First-principles data

In2AlNAs2 (I-4m2), (100) surface, 7.9 Å film | DFT-PBEsol | work function 4.7 eV
LiAl2(OH)6Cl (P63/mcm) | r2SCAN+rVV10 and r2SCAN | electron Frohlich coupling 3.14 | electron polaron binding 210 meV | electron polaron mass 1.1 m_e | hole Frohlich coupling 9.11 | mean longitudinal polar phonon 64 meV